At the HSE06 level, HfPN$_{3}$ (C2/c) shows a calculated E$_{g}$ of 3.5 eV. According to r2SCAN, TaNb6Co6 (R-3m) has a calculated E$_{g}$ of 0.0 eV.